{"compound": "Na2CaNpO4", "space_group": "P2/m", "method": "r2SCAN+U", "unit cell volume [Å³]": 113.4, "number of formula units Z": 1, "volume per atom [Å³]": 14.18}
{"compound": "CsCl-type InSe", "method": "DFT-PBEsol", "unit cell volume (Z = 1) [Å³]": 44.96}
{"compound": "Pb2SrCaSe4", "space_group": "P2/m", "method": "DFT-HSE06", "unit cell volume [Å³]": 233.3, "number of formula units Z": 1}
{"compound": "titanium tin sulfide TiSnS4", "space_group": "#164", "method": "rev-vdW-DF2", "volume of the conventional unit cell [Å³]": 126.1, "number of formula units Z": 1}
{"compound": "KSr2GdS4", "space_group": "I4/mmm", "method": "DFT-r2SCAN", "unit cell volume [Å³]": 426.7, "number of formula units Z": 2}
{"compound": "SrCa2Zn5Ga4 intermetallic", "space_group": "#5", "method": "DFT (LDA)", "unit cell volume (24 atoms) [Å³]": 435.6}
{"compound": "thallium mercury ruthenium chloride TlHgRuCl6", "space_group": "#5", "method": "r2SCAN+rVV10", "unit-cell volume [Å³]": 956.2, "number of formula units Z": 4}
{"compound": "cobalt blue (CoAl2O4)", "method": "r2SCAN+U", "unit cell volume [Å³]": 533.1, "number of formula units Z": 8}
{"compound": "As2SO", "space_group": "#2", "method": "rVV10", "unit cell volume (8 atoms) [Å³]": 169.3}
{"compound": "Hg2ZnTeS2", "space_group": "#44", "method": "PET-OMat-S+D3(BJ) (machine-learned potential)", "cell volume V (Z = 2) [Å³]": 317.3, "volume per atom [Å³]": 26.44}
{"compound": "Zn4SbPI2", "space_group": "#82", "method": "r2SCAN+rVV10", "unit cell volume (16 atoms) [Å³]": 444.3}
{"compound": "AgCd", "space_group": "Fd-3m", "method": "DFT-r2SCAN", "volume of the unit cell (Z = 8) [Å³]": 300.8}